First-principles data

Task: estimate the rev-vdW-DF2 result for layered perovskite Sr2RuO4 (space group I4/mmm, No. 139).
Answer: density of states within about 0.4 eV of the Fermi level 0.472 states/eV per atom